Simulation summary

At the DFT-PBEsol level, PdBaS2 (Cmcm, No. 63) (-1% (001) biaxial strain) shows an atomic volume of 24.3 Å3/atom.

According to SevenNet-0 (machine-learned potential), NaK3Te2 (P-4m2, No. 115) has a frequency of the lowest Γ-point optical mode (negative values denote imaginary frequencies) of 40.16 cm-1.

According to a dielectric-dependent hybrid+SOC, the interface of SrZrO3 with BaHf0.25Ti0.75O3, coherently strained to (001)-oriented NdScO3 (remark: this method failed a lab check: barrier for electrons) has a band offset CBM(BaHf0.25Ti0.75O3) − CBM(SrZrO3) of -1.779 eV.

At the DFT (r2SCAN) level, Zn5PtHf6 (Immm, No. 71) shows an avg. Bader vol. (Hf) of 15.9 Å^3, an avg. Bader vol. (Pt) of 25.8 Å^3 and an avg. Bader vol. (Zn) of 18.4 Å^3.